CsRbHfO₃ in C2/c; r2SCAN; effective mass of electrons along the crystallographic b axis 0.39 m_e; effective electron mass at 16° to the a direction 0.46 m_e; electron effective mass at 16° from the normal to the ab plane 0.48 m_e
CaSe₂ in I4/mcm; r2SCAN; in-plane electron effective mass m*ab 0.34 m_e; electron effective mass me* along the c direction 2.2 m_e